First-principles data

Calculations on Sc$_{3}$ZnAl$_{7}$Ge (P-1, triclinic) with phonons alone in r2SCAN, at 300 K yield an electron mean free path λ at room temperature (r2SCAN) of 13.8 nm.

Calculations on LiZn$_{3}$ (R32, rhombohedral) with phonons alone in r2SCAN, at 300 K yield an electron mean free path λ at room temperature (r2SCAN) of 14.0 nm.

Calculations on Nd$_{6}$MgS$_{8}$ (Fm-3m, cubic) with phonons alone in r2SCAN, at 300 K yield an electron mean free path λ at room temperature (r2SCAN) of 8.6 nm.